With r2SCAN+rVV10, we obtain for MnPdNi2 in C2/m (remark: another spin order may be lower) a total spin moment of 5.45 μB/formula unit.
Calculations on K3CuTe2 in R-3c with HSE06 hybrid DFT yield a total spin moment of 0.00 μB/formula unit.